According to r²SCAN, Ga15RuSi16O48 (Cm) has a volume of the conventional unit cell (Z = 2) of 1832 Å³ and a volume per atom of 11.45 Å³.
At the optB86b-vdW level, CsLiO (Pnma) shows a unit cell volume (12 atoms) of 230.3 Å³.
At the GGA-PBEsol level, Hf2SiSn (P21/m) shows a unit cell volume of 154.3 Å³, a number of formula units Z of 2 and a volume per atom of 19.28 Å³.
According to SevenNet-l3i5 (machine-learned potential), La3SnO (Pm-3m) has a volume of the unit cell (Z = 1) of 130.3 Å³ and a volume per atom of 26.05 Å³.
According to r²SCAN+rVV10, CoRhFeGa (Pmmm) has a cell volume (Z = 1) of 50.16 Å³.
According to r²SCAN+rVV10, ordered In2Se2.5S0.5 (Imm2) has a unit-cell volume of 2125 Å³ and a number of atoms in the cell of 80.
According to rigid-ion Morse (force field), ordered Si0.5Ge0.5O2 (P6_3mc) has a cell volume V of 226.4 Å³, a number of atoms in the cell of 12 and a volume per atom of 18.86 Å³.
According to EAM (force field), Fe2Pd5 (C2/c) has a unit cell volume of 391.4 Å³ and a number of atoms in the cell of 28.
According to r²SCAN, B11 TiAg (P4/nmm) has a unit cell volume of 67.52 Å³ and a number of atoms in the cell of 4.
At the r²SCAN level, Zr2Be3Si (P-6m2) shows a volume of the conventional unit cell (Z = 1) of 83.88 Å³.
At the MACE-MPA-0 (machine-learned potential) level, ordered Ga0.5Al0.5BN2 (R3m) shows a conventional cell volume (hexagonal axes, 24 atoms) of 201.7 Å³.
According to GGA-PBEsol, In2Al2As3Bi (Pmm2) has a unit-cell volume (Z = 1) of 219.7 Å³.
At the PW91 level, B2 MgAg shows a cell volume (2 atoms) of 36.96 Å³.
According to r²SCAN, Ba4Au2Sc2HfO8 (I4/mmm) has a unit-cell volume of 596.4 Å³, a number of atoms in the cell of 34 and a volume per atom of 17.54 Å³.
At the r²SCAN+rVV10 level, CdZn3Te4 (I-42m) shows a conventional cell volume of 473.8 Å³ and a number of formula units Z of 2.
At the r²SCAN level, NaRaH3 (Imma) shows a unit cell volume (Z = 4) of 329.6 Å³.
At the SevenNet-l3i5 (machine-learned potential) level, SnSiGe (Cm) shows a unit cell volume (Z = 4) of 310.7 Å³ and a volume per atom of 25.89 Å³.
According to r²SCAN, CuAlSi2N4 (I-4) has a conventional cell volume of 156.8 Å³ and a number of atoms in the cell of 16.
At the r²SCANh level, RbLi3TiS4 (R3m) shows a unit-cell volume (hexagonal axes, Z = 3) of 684.7 Å³.
At the r²SCAN+rVV10 level, Y5Bi4Se (I4/m) shows a unit cell volume of 593.6 Å³ and a number of formula units Z of 2.
According to PET-MAD-S 1.6 (machine-learned potential), BeZn3Te3S (R3m) has a conventional cell volume (hexagonal axes) of 590.6 Å³ and a number of formula units Z of 3.
At the r²SCAN+U level, V3O4F2 (Pmn2_1) shows a unit cell volume of 189.7 Å³ and a number of atoms in the cell of 18.
According to optB88-vdW, Y2CuAl (P4/mmm) has a volume of the unit cell of 88.29 Å³ and a number of formula units Z of 1.
According to GGA-PBE, CaGa2GeTe (P6_3mc) has a unit cell volume of 271.9 Å³, a number of atoms in the cell of 10 and a volume per atom of 27.19 Å³.